First-principles data

crystal  method  real dielectric function ε1(633 nm)  dielectric loss factor ε″ at 633 nm wavelength
HT-YbPdSb  DFT (r2SCAN)  4.9  9.7